First-principles data

formula & space group & case & theory & third-order anharmonic force in classically sampled thermal configurations as a percent of the harmonic force & four-phonon scattering as a percentage of all scattering of heat-carrying phonons & tunnelling contribution as a percentage of thermal conductivity \\
\hline
Li2CaGeO4 & I-42m & 300 K & r²SCAN & 16 & 13 & 5 \\
CaCoOS & P63mc & 600 K & r²SCAN & 29 & 16 & 4 \\
CaLaFeTaO6 & Pc & 600 K & r2SCAN+U & 22 & 10 & 40 \\
La2N2S & C2/c & at 300 K & r²SCAN & 16 & 6 & 5 \\